Computed values

With r²SCAN, we obtain for interfacial Bi_Si in the C49-TiSi$_{2}$(021)/Si(110) contact (incorporated dose: 0.6x10^14 at/cm2) (remark: the contact is strongly strained; the reference site may not be converged; an idealized interface; this method failed its lab check) a segregation energy (from the interior of Si) of -1.58 eV and a segregation energy (from the interior of C49-TiSi2) of -2.20 eV.